| formula | symmetry | system | method | work function [eV] |
|---|---|---|---|---|
| FeAl | P4/mmm, No. 123 | (110) surface plane, terminated by FeAl over FeAl | r2SCAN | 4.58 |